Computed values

| compound | space group | theory | result |
|---|---|---|---|
| Ba2Ni3O8 | C2/m | r2SCAN+U shifted to the HSE06 gap | computed absorption onset relative to the band gap 0.27 eV; energy at which direct absorption first reaches 10 per micrometre 2.72 eV; absorption coefficient at 589 nm from direct transitions 0.00 per μm; ideal solar cell efficiency for a 0.5 μm thick absorber with direct absorption only 10.9 % |
| CaSi (calcium silicide) | #19 | r2SCAN shifted to the HSE06 gap | computed absorption onset relative to the band gap 0.20 eV; energy at which direct absorption first reaches 10 per micrometre 1.45 eV; absorption coefficient at 589 nm from direct transitions 51 per μm; ideal solar cell efficiency for a 0.5 μm thick absorber with direct absorption only 23.0 % |
| BaMgAsH | #156 | r2SCAN shifted to the HSE06 gap | computed absorption onset relative to the band gap 0.47 eV; energy at which direct absorption first reaches 10 per micrometre 3.08 eV; absorption coefficient at 589 nm from direct transitions 0.00 per μm; ideal solar cell efficiency for a 0.5 μm thick absorber with direct absorption only 4.4 % |
| SrSnSe2 | R-3m | r2SCAN+rVV10 shifted to the HSE06 gap | computed absorption onset relative to the band gap 0.44 eV; energy at which direct absorption first reaches 10 per micrometre 2.78 eV; absorption coefficient at 589 nm from direct transitions 1.3 per μm; ideal solar cell efficiency for a 0.5 μm thick absorber with direct absorption only 20.1 % |
| K5IrO6 (potassium iridium oxide) | #12 | r2SCAN shifted to the HSE06 gap | computed absorption onset relative to the band gap 0.02 eV; energy at which direct absorption first reaches 10 per micrometre 1.39 eV; absorption coefficient at 589 nm from direct transitions 0.18 per μm; ideal solar cell efficiency for a 0.5 μm thick absorber with direct absorption only 24.7 % |
| Ag2P2O7 | #15 | r2SCAN shifted to the HSE06 gap | computed absorption onset relative to the band gap 0.03 eV; energy at which direct absorption first reaches 10 per micrometre 2.13 eV; ideal solar cell efficiency for a 0.5 μm thick absorber with direct absorption only 19.6 % |
| AgPd(CO3)2 | #2 | r2SCAN shifted to the HSE06 gap | computed absorption onset relative to the band gap 0.09 eV; energy at which direct absorption first reaches 10 per micrometre 2.09 eV; absorption coefficient at 589 nm from direct transitions 11 per μm; ideal solar cell efficiency for a 0.5 μm thick absorber with direct absorption only 23.2 % |
| InAlSe2 | C2/c | r2SCAN+rVV10 shifted to the HSE06 gap | computed absorption onset relative to the band gap 0.83 eV; energy at which direct absorption first reaches 10 per micrometre 1.63 eV; absorption coefficient at 589 nm from direct transitions 13 per μm; ideal solar cell efficiency for a 0.5 μm thick absorber with direct absorption only 9.5 % |
| 3R-MoSeS | #160 | r2SCAN+rVV10 shifted to the HSE06 gap | computed absorption onset relative to the band gap 0.64 eV; energy at which direct absorption first reaches 10 per micrometre 2.03 eV; absorption coefficient at 589 nm from direct transitions 14 per μm; ideal solar cell efficiency for a 0.5 μm thick absorber with direct absorption only 13.9 % |
| W2OF8 | #1 | r2SCAN+U+rVV10 shifted to the HSE06 gap | computed absorption onset relative to the band gap 0.27 eV; energy at which direct absorption first reaches 10 per micrometre 2.98 eV; absorption coefficient at 589 nm from direct transitions 0.30 per μm; ideal solar cell efficiency for a 0.5 μm thick absorber with direct absorption only 16.2 % |
| Al2AmSi2O8 | P-3c1 | r2SCAN shifted to the HSE06 gap | computed absorption onset relative to the band gap 1.74 eV; energy at which direct absorption first reaches 10 per micrometre 4.22 eV; absorption coefficient at 589 nm from direct transitions 0.066 per μm; ideal solar cell efficiency for a 0.5 μm thick absorber with direct absorption only 2.4 % |
| BaSr4H10 (barium strontium hydride) | #166 | r2SCAN shifted to the HSE06 gap | computed absorption onset relative to the band gap 1.60 eV; energy at which direct absorption first reaches 10 per micrometre 4.40 eV; absorption coefficient at 589 nm from direct transitions 0.00 per μm; ideal solar cell efficiency for a 0.5 μm thick absorber with direct absorption only 0.7 % |
| Li6CaAmO6 | P-31c | r2SCAN shifted to the HSE06 gap | computed absorption onset relative to the band gap 0.17 eV; energy at which direct absorption first reaches 10 per micrometre 4.67 eV; absorption coefficient at 589 nm from direct transitions 0.00 per μm; ideal solar cell efficiency for a 0.5 μm thick absorber with direct absorption only 8.0 % |
| C10H8ClN3O4 | #2 | r2SCAN+rVV10 shifted to the HSE06 gap | computed absorption onset relative to the band gap 0.08 eV; energy at which direct absorption first reaches 10 per micrometre 2.77 eV; absorption coefficient at 589 nm from direct transitions 0.00 per μm; ideal solar cell efficiency for a 0.5 μm thick absorber with direct absorption only 8.2 % |
| CsNbSe3 (cesium niobium selenide) | #36 | r2SCAN+rVV10 shifted to the HSE06 gap | computed absorption onset relative to the band gap 0.85 eV; energy at which direct absorption first reaches 10 per micrometre 1.55 eV; ideal solar cell efficiency for a 0.5 μm thick absorber with direct absorption only 9.2 % |
| Li4GdTcO6 (lithium gadolinium technetium oxide) | #5 | r2SCAN shifted to the HSE06 gap | computed absorption onset relative to the band gap 0.04 eV; energy at which direct absorption first reaches 10 per micrometre 2.03 eV; ideal solar cell efficiency for a 0.5 μm thick absorber with direct absorption only 11.8 % |